I₆MgSr₂ (space group C2/m) by rVV10 -> K_0 15 GPa
B₂CrHf₂ (space group P4/mbm) by r2SCAN -> K_0 192 GPa
C12H12CoS (space group C2) by r2SCAN + SOC -> SOC-induced valence-band spin splitting 0.00 meV, spin-splitting energy ΔE (CB) 19 meV, conduction band spin splitting parameter α_c 0.11 eV Å
Br₆MgTlV (space group C2) by r2SCAN + SOC -> V orbital magnetic moment (spin quantization axis along b) -0.026 Bohr magnetons
bismuth telluroiodide (space group P3m1) by r2SCAN shifted to the HSE06 gap + SOC -> calculated onset energy in excess of the band gap E_g 0.02 eV, direct absorption edge (α = 10 μm⁻¹) 1.25 eV, α at 589 nm (direct transitions only) 29 per μm, photovoltaic efficiency limit of a 0.5 μm film from direct optical transitions 16.8 %
nickel(II) sulfate(001) (space group Cmcm), top layer half a layer of Ni, then O, from the bulk band edges by HSE06 -> surface ionization potential (IP) 7.44 eV
AgAsO₆Pd (space group P3̄1c) by r2SCAN -> calculated E_g^dir 0.26 eV
Mg₇Tl (space group P6̄m2) by r2SCAN -> calculated density 3.453 g/cm3, average distance from each atom to its closest neighbor 3.146 Å, unit-cell parameter a 6.382 Å, unit-cell parameter c 5.106 Å, mean distance between the thallium site and the 12 closest atoms 3.178 Å